First-principles data

Task: estimate the r²SCAN result for TlNO2 [P3121].
Answer: G 10.0 GPa, modulus of elasticity 26.7 GPa, Poisson's ratio ν 0.33, calculated density 6.34 g/cm^3, B 26.5 GPa and AU 0.07
In the lab, TlNO2 (CsCl type, Pm-3m) shows a density of 5.7 g/cm³ (single crystal, displacement in xylene).